Simulation summary

When ScYSb (100) (space group P4/nmm, No. 129) (ScYSb termination above ScYSb) is calculated with DFT-r2SCAN, the electron work function is 3.4 eV.
We ran r2SCAN+U on RuFeCs4O6 (space group P-1, No. 2) and found that its maximum atomic magnetic moment μ_max is 3.65 μ_B, its saturation magnetization is 0.00 T and its energy of the lowest non-ferromagnetic order relative to the ferromagnetic state is -35 meV per magnetic atom.
When La2CaN (space group P-3m1, No. 164) is calculated with r2SCAN+rVV10, the log-log slope of magnetic moment versus volume is 0.42 and the bulk modulus under hydrostatic loading is 38.5 GPa.
We ran DFT-r2SCAN on IrLaSb3 (space group Pbcm, No. 57) and found that its formation enthalpy is -0.8 eV atom⁻¹.
When MgTaN2 (space group I41/amd) is calculated with DFT-r2SCAN, the ω_max is 663 cm^-1, the ⟨ω_ph⟩ is 389 cm^-1, the T_D derived from the average phonon frequency is 746 K, the largest phonon band gap is 101 cm^-1, the zero-point energy (ZPE) is 72.3 meV atom⁻¹ and the specific isochoric heat capacity c_v at T = 298 K is 0.313 J g⁻¹ K⁻¹.
We ran DFT-r2SCAN on Sc2Ba3O7 (103) (space group I4/mmm, No. 139) (a half layer of Ba termination above O) and found that its surface energy σ is 0.9 J/m².
When Cu2Mn5LiKAs5 (space group P-4m2, No. 115) is calculated with DFT-r2SCAN, the mass density is 5.13 g/cm³, the decomposition energy (negative if stable) is 39 meV atom⁻¹, the cohesive energy E_c is 3.37 eV atom⁻¹ and the DOS at the Fermi level is 0.22 per eV per atom.
When AuCaSb (0001) (space group P6_3/mmc, No. 194) (a half layer of Ca termination above AuSb) is calculated with DFT-r2SCAN, the directionally averaged tensile surface stress is -0.4 N/m.
We ran DFT-r2SCAN on TiPdIn (space group P63/mmc) and found that its average volume per atom is 17 Å³/atom.
We ran DFT-PBEsol on Be2Li2PAs (space group P4mm, No. 99) and found that its softest optical mode frequency at q = 0 (negative if unstable) is 151.8 cm^-1, its mean electronic dielectric constant ε_∞ is 8.861, its Tr(κ_L)/3 at 300 K is 7.807 W/m·K, its lattice thermal conductivity perpendicular to the c axis at 300 K is 9.468 W/m·K, its average κ_L at 300 K (isotopically pure) is 7.838 W/m·K and its polarization-averaged long-wavelength refractive index is 2.977.
We ran DFT-r2SCAN on Sn6Ni5Mg4 (space group R3m, No. 160) and found that its average Mg Bader charge is 1.57 e, its average Ni Bader charge is -1.05 e and its average Sn Bader charge is -0.17 e.
We ran DFT-HSE06 on Mg2K2AsP (space group Pmna, No. 53) and found that its average volume per atom is 26 Å³/atom.
When LuSeO3Cl (space group Pnma, No. 62) is calculated with DFT-r2SCAN, the shear modulus G is 25.2 GPa, the Young's modulus is 64.2 GPa, the Poisson coefficient is 0.28, the mass density is 5.26 g/cm³, the bulk modulus under hydrostatic loading is 38.4 GPa and the universal anisotropy index A^U is 4.6.
When Pd2YLa2 (space group P4/mbm, No. 127) is calculated with DFT-r2SCAN, the electric field gradient (EFG) V_zz at lanthanum nuclei is 7.48 ×10²¹ V/m², the La quadrupolar asymmetry parameter η_Q is 0.53, the modulus of the lanthanum nuclear quadrupole coupling e²Qq/h is 37.3 MHz, the maximum lanthanum nuclear quadrupole resonance (NQR) frequency is 7.75 MHz, the electric field gradient (EFG) V_zz at yttrium nuclei is 1.69 ×10²¹ V/m² and the Y quadrupolar asymmetry parameter η_Q is 0.00.
We ran DFT-r2SCAN on ZrTiAs (space group I4/mmm) (at 15 GPa) and found that its softest optical mode frequency at q = 0 (negative if unstable) is 130.6 cm^-1.
We ran r2SCAN+rVV10 on TiZr2Te4 (space group C2/m, No. 12) and found that its bulk modulus is 59 GPa.
When AgLiB2Se4 (space group I-4, No. 82) is calculated with DFT-PBEsol, the electron effective mass is 0.57 m0.
We ran DFT-r2SCAN on GaZr4AsN2 (space group P-6m2, No. 187) and found that its plasma frequency ω_p is 3.14 eV, its square root of the mean-square Fermi velocity is 4.06 ×10⁵ m/s, its product of electrical resistivity ρ and carrier mean free path λ is 21.5 ×10⁻¹⁶ Ω m², its ħω_p,min is 2.21 eV, its largest intraband plasma frequency is 3.52 eV and its resistivity × MFP along the best axis is 17.7 ×10⁻¹⁶ Ω m².
We ran SCAN on Sn2Mn3O2 (space group R-3m, No. 166) (remark: doubtful) and found that its average volume per atom is 18 Å³/atom.
When RbGa7 (space group R-3m) is calculated with DFT-r2SCAN, the L* (CIELAB colour) is 82, the CIE 1976 a* coordinate is 0.00, the colour coordinate b* is -2 and the chroma C* is 2.
We ran DFT-HSE06 on Mo on V's site in RbCu2VS4 (space group Ama2) (remark: further charges may be stable) and found that its transition level ε(+/0) measured from the VBM is 1.10 eV and its transition level ε(+/0) measured down from the CBM is 1.04 eV.
When hexagonal diamond elemental silicon is calculated with PET-MAD-S 1.6 (machine-learned potential), the softest optical mode frequency at q = 0 (negative if unstable) is 118.8 cm^-1, the Tr(κ_L)/3 at 300 K is 129.9 W/m·K, the lattice thermal conductivity perpendicular to the c axis at 300 K is 130.1 W/m·K, the c-axis κ_lat at 300 K is 129.5 W/m·K and the average κ_L at 300 K (isotopically pure) is 139.2 W/m·K. Experiment gives Si (diamond, Fd-3m) a thermal conductivity of 1.5 W/(cm K).
We ran DFT-r2SCAN on LuRu2Si2 (space group I4/mmm) and found that its bulk modulus is 171 GPa.
When Y16BiHf15O56 (space group R-3m) is calculated with DFT-r2SCAN, the formation enthalpy is -3.7 eV atom⁻¹.
We ran DFT-r2SCAN on Pt2Pd3La (space group P6/mmm, No. 191) and found that its electronic DOS at the Fermi energy is 0.79 per eV per atom.
We ran r2SCAN+rVV10 with dielectric-dependent hybrid r2SCAN band edges on cubic CuCl(110) with a cubic Si(110) overlayer (remark: this method missed its lab check) and found that its valence band step from the substrate to the film is 1.26 eV and its conduction band step from the substrate to the film is -0.68 eV.
When Pd5Mg2Y (space group I4/mmm, No. 139) is calculated with DFT-r2SCAN, the (1/ρ)(dρ/dT) at 300 K is 0.36 % per K, the 77 K resistivity is 1.6 micro-ohm cm, the ρ_wire (8 nm, 300 K, best of three axes) is 19 micro-ohm cm, the current-weighted electron mean free path at 300 K is 21 nm, the τ_Drude (300 K) is 28 fs and the Wiedemann–Franz electronic thermal conductivity at 300 K is 83 W/m·K.
When InSc2YN4 (space group P2/m, No. 10) is calculated with WC, the directional harmonic mean hole mass ⟨1/m_h*⟩⁻¹ is 0.404 m0.
When Al on Si's site in Al4SiO8 (space group C2/m) is calculated with r2SCAN with HSE06 band edges (remark: further charges may be stable), the E_ZPL (electron capture, initial charge 0) is 5.04 eV, the d_FC (electron capture, initial charge state 0) is 1.33 eV, the average vibrational quantum for electron capture by a centre of charge 0 is 83 meV, the lower limit of the Huang-Rhys parameter for electron capture at q = 0 is 16.1, the classical barrier for electron capture by multiphonon emission at a center of charge 0 is 2.57 eV and the PL band maximum ħω_max for radiative capture of a CBM electron in charge state 0 is 3.71 eV.
We ran r2SCAN+rVV10 with HSE06 band edges on substitutional Tb on the Ba site (Tb(Ba)) in ZnBa2Sb2 (space group Ibam, No. 72) (at the defect's most favorable μ limit) and found that its charge-state +1 formation energy (E_F at the VB maximum) is 0.64 eV and its charge-state 0 formation energy (E_F at the VB maximum) is 1.41 eV.
When MgSrBaP2 (space group Cmc2_1, No. 36) is calculated with r2SCAN+rVV10, the energy above the ground-state hull is 49 meV atom⁻¹, the cohesive energy E_c is 3.82 eV atom⁻¹ and the mass density is 3.66 g/cm³.
When TaMnBaO5 (space group C2/m, No. 12) is calculated with r2SCAN+U, the mass density is 7.31 g/cm³ and the decomposition energy (negative if stable) is 46 meV atom⁻¹.